DFT results

compound  symmetry  functional  B0 [GPa]
tetragonal Be2SnSiAs4  I-4  r2SCAN+rVV10  77